According to GGA-PBE, Rb2AuBi [Cmcm, no. 63] has a volume per atom of 41.5 Å³ per atom.